* VCr2S6 (P-31m, no. 162): HSE06 hybrid DFT (remark: doubtful: it includes the strain energy of another functional's geometry) enthalpy of mixing ΔH_mix from the P-3m1 end members VS2 and CrS2 -12.11 meV/atom